Calculated properties

Calculations on Li4ZnN2 in R-3m, No. 166 with AFQMC on cohesion (with the RPA's size correction) yield an AFQMC atomization energy per atom of 2.99 eV per atom and a correlation share of E_coh of 52.2 %. Calculations on BaSn2Cl6 in C2/m, No. 12 with AFQMC on cohesion (with the RPA's size correction) yield an AFQMC atomization energy per atom of 3.61 eV per atom and a correlation share of E_coh of 33.8 %. Calculations on GaAsSe in Pm, No. 6 with AFQMC on cohesion (with the RPA's size correction) yield an AFQMC atomization energy per atom of 3.28 eV per atom and a correlation share of E_coh of 52 %. With AFQMC on cohesion (with the RPA's size correction), we obtain for ordered Sr0.2Ca0.8O in C2/m, No. 12 an AFQMC atomization energy per atom of 5.42 eV per atom and a correlation share of E_coh of 33 %.